Compound  Space group  Functional  Largest Pockels coefficient [pm/V]  Largest n3r [pm/V]  Largest n3r over the permittivity along the field [pm/V]
SmZrF₇  P2₁  DFT-r2SCAN  0.56  1.87  0.24